Calculated properties

SrCdS₂O₈ (R3̄, no. 148), keeping the SrMgS₂O₈ lattice by SevenNet-l3i5 (machine-learned potential) -> elastic constant C44 36.13 GPa, isotropic Poisson ratio (VRH) 0.331, polycrystalline P-wave velocity 5.160 km/s, polycrystalline shear wave velocity 2.593 km/s, θD from the mean sound velocity 375.2 K
In₂Ga₂SbAs₃ (R3m, no. 160) by PBEsol -> elastic constant C44 26.53 GPa, isotropic Poisson ratio (VRH) 0.277, theoretical Vickers hardness (Hv, empirical model) 4.488 GPa, polycrystalline P-wave velocity 4.175 km/s, polycrystalline shear wave velocity 2.320 km/s, θD from the mean sound velocity 256.7 K
In6AlAs6Sb (R3m) by PET-MAD-S 1.6 (machine-learned potential) -> elastic constant C44 21.34 GPa, isotropic Poisson ratio (VRH) 0.309, theoretical Vickers hardness (Hv, empirical model) 3.616 GPa, polycrystalline P-wave velocity 4.019 km/s, polycrystalline shear wave velocity 2.113 km/s, θD from the mean sound velocity 230.4 K
Ta5MoCo4 (P4/mmm) by MACE-MPA-0 (machine-learned potential) -> elastic constant C44 42.48 GPa, isotropic Poisson ratio (VRH) 0.387, polycrystalline P-wave velocity 4.436 km/s, polycrystalline shear wave velocity 1.903 km/s, θD from the mean sound velocity 261.1 K
LiSiNO (R3m, no. 160) by PET-OMat-S (machine-learned potential) -> elastic constant C44 51.64 GPa, isotropic Poisson ratio (VRH) 0.200, polycrystalline P-wave velocity 9.277 km/s, polycrystalline shear wave velocity 5.683 km/s, θD from the mean sound velocity 875.7 K
sodium perrhenate (I4₁/amd, no. 141) by PBEsol -> elastic constant C44 4.39 GPa
AgIn2AsS2 (I-4m2) by MACE-MPA-0 (machine-learned potential) -> elastic constant C44 25.99 GPa, isotropic Poisson ratio (VRH) 0.357, polycrystalline P-wave velocity 3.853 km/s, polycrystalline shear wave velocity 1.817 km/s, θD from the mean sound velocity 203.0 K
Ca₂Rh₃Li (R3̄m, no. 166) by PET-OMat-S (machine-learned potential) -> elastic constant C44 21.98 GPa, isotropic Poisson ratio (VRH) 0.337, polycrystalline P-wave velocity 4.506 km/s, polycrystalline shear wave velocity 2.234 km/s, θD from the mean sound velocity 283.9 K
V₃WNi₃Si₅ (R3m, no. 160) by MACE-MPA-0 (machine-learned potential) -> elastic constant C44 75.82 GPa, isotropic Poisson ratio (VRH) 0.378, polycrystalline P-wave velocity 5.577 km/s, polycrystalline shear wave velocity 2.468 km/s, θD from the mean sound velocity 343.4 K
La₂CaAl (P4/mmm, no. 123) by MACE-MPA-0 (machine-learned potential) -> elastic constant C44 16.47 GPa, isotropic Poisson ratio (VRH) 0.306, polycrystalline P-wave velocity 3.326 km/s, polycrystalline shear wave velocity 1.758 km/s, θD from the mean sound velocity 180.1 K
AgHg2AlTe4 (I-42m) by PBEsol -> elastic constant C44 22.05 GPa, isotropic Poisson ratio (VRH) 0.346, polycrystalline P-wave velocity 3.136 km/s, polycrystalline shear wave velocity 1.521 km/s, θD from the mean sound velocity 160.1 K
Mn₃Fe (Pm3̄m, no. 221) by PBEsol -> elastic constant C44 209.9 GPa, isotropic Poisson ratio (VRH) 0.290, polycrystalline P-wave velocity 7.610 km/s, polycrystalline shear wave velocity 4.141 km/s, θD from the mean sound velocity 634.0 K
Si₅C₄Ge (I4̄, no. 82) by PET-MAD-S 1.6 (machine-learned potential) -> elastic constant C44 183.9 GPa, isotropic Poisson ratio (VRH) 0.181, theoretical Vickers hardness (Hv, empirical model) 21.75 GPa, polycrystalline P-wave velocity 10.12 km/s, polycrystalline shear wave velocity 6.311 km/s, θD from the mean sound velocity 904.6 K
MgHgCd₂Te₄ (R3m, no. 160) by MACE-MPA-0+D3(BJ) (machine-learned potential) -> elastic constant C44 9.68 GPa, isotropic Poisson ratio (VRH) 0.364, polycrystalline P-wave velocity 3.061 km/s, polycrystalline shear wave velocity 1.415 km/s, θD from the mean sound velocity 145.6 K
Sr₂Au₂PAs (P6̄m2, no. 187) by MACE-MPA-0 (machine-learned potential) -> elastic constant C44 27.59 GPa, isotropic Poisson ratio (VRH) 0.262, polycrystalline P-wave velocity 3.586 km/s, polycrystalline shear wave velocity 2.036 km/s, θD from the mean sound velocity 232.5 K
SrMgCu2As2 (P-3m1) by r2SCAN -> elastic constant C44 29.24 GPa, isotropic Poisson ratio (VRH) 0.276, polycrystalline P-wave velocity 4.630 km/s, polycrystalline shear wave velocity 2.574 km/s, θD from the mean sound velocity 319.3 K
Nb3Zr3VBi2 (P-62m) by PET-OMat-S (machine-learned potential) -> elastic constant C44 54.58 GPa, isotropic Poisson ratio (VRH) 0.328, polycrystalline P-wave velocity 4.263 km/s, polycrystalline shear wave velocity 2.157 km/s, θD from the mean sound velocity 260.2 K
BeHg₇SSe₇ (P3m1, no. 156) by PET-MAD-S 1.6+D3(BJ) (machine-learned potential) -> elastic constant C44 13.06 GPa, isotropic Poisson ratio (VRH) 0.385, polycrystalline P-wave velocity 2.995 km/s, polycrystalline shear wave velocity 1.297 km/s, θD from the mean sound velocity 145.0 K
Ru3Pt2Ni (P3m1) by SevenNet-l3i5 (machine-learned potential) -> elastic constant C44 59.37 GPa, isotropic Poisson ratio (VRH) 0.382, polycrystalline P-wave velocity 4.955 km/s, polycrystalline shear wave velocity 2.162 km/s, θD from the mean sound velocity 300.0 K
PbB₂S₄ (I422, no. 97), keeping the PbB₂Se₄ lattice by PBEsol -> elastic constant C44 -2.85 GPa
Ga₄Bi₂AsSb (P3m1, no. 156) by MACE-MPA-0 (machine-learned potential) -> elastic constant C44 17.55 GPa, isotropic Poisson ratio (VRH) 0.315, polycrystalline P-wave velocity 3.380 km/s, polycrystalline shear wave velocity 1.756 km/s, θD from the mean sound velocity 188.6 K
bismuth oxide (P3̄m1, no. 164) by PBEsol -> elastic constant C44 51.19 GPa, isotropic Poisson ratio (VRH) 0.371, polycrystalline P-wave velocity 4.129 km/s, polycrystalline shear wave velocity 1.869 km/s, θD from the mean sound velocity 253.5 K; vs observed: Bi2O3 (α, P21/c): Debye temperature 316 K